DFT results

With GGA-PBEsol, we obtain for SnSi3O8 (space group Cmmm) a volume of the unit cell (24 atoms) of 213.0 Å³.

Calculations on CdI2-type silicon disulfide with r2SCAN+rVV10 yield a volume of the unit cell (3 atoms) of 54.77 Å³.

Calculations on Cd1 Hf2 Mg1 Pt3 (space group Pm) with r2SCAN meta-GGA yield a unit cell volume of 262.7 Å³, a number of formula units Z of 2 and a volume per atom of 18.76 Å³.

With GGA-PBE, we obtain for Bi2 Se1 Te3 Tl2 (space group Cm) a unit-cell volume of 555.3 Å³ and a number of formula units Z of 2.

Calculations on Br6 Mg1 Rb1 Sb1 (space group P312) with r2SCAN meta-GGA yield a volume of the conventional unit cell of 334.6 Å³ and a number of atoms in the cell of 9.

Calculations on ZrSnS2Se2 (space group P2/m) with PET-OMat-S+D3(BJ) (machine-learned potential) yield a cell volume V of 142.7 Å³, a number of formula units Z of 1 and a volume per atom of 23.78 Å³.

With GGA-PBEsol, we obtain for As3 Cd1 Cs1 O6 (space group R3) a conventional cell volume (hexagonal axes, Z = 3) of 656.4 Å³.

With r2SCAN+U, we obtain for LaLuTi2O7 (space group P21) a conventional cell volume (44 atoms) of 530.6 Å³.

Calculations on zinc chromate (space group Cmcm) with r2SCAN+rVV10 yield a unit cell volume (Z = 4) of 280.8 Å³ and a volume per atom of 11.70 Å³.

With DFT-LDA, we obtain for diplatinum silicide (space group I4/mmm) a cell volume (Z = 2) of 90.84 Å³.

With PET-OMat-S (machine-learned potential), we obtain for Al3 Mn2 Y1 (space group P6/mmm) a volume of the unit cell (Z = 3) of 311.5 Å³.

Calculations on Al2 Ni1 Pt1 (space group P2<sub>1</sub>) with PET-OMat-S (machine-learned potential) yield a cell volume V (Z = 2) of 109.4 Å³.

With r2SCAN meta-GGA, we obtain for In3 Se1 (space group R-3m) a conventional cell volume (hexagonal axes, Z = 3) of 321.1 Å³.

Calculations on As1 S3 Sm4 (space group C2/m) with r2SCAN meta-GGA yield a conventional cell volume (Z = 2) of 377.9 Å³.

Calculations on Al1 Li2 Rh1 (space group F-43m) with GGA-PBEsol yield a volume of the conventional unit cell (Z = 4) of 209.1 Å³.

Calculations on Ag1 Cu8 (space group I4/mmm) with r2SCAN meta-GGA yield a conventional cell volume (18 atoms) of 218.0 Å³.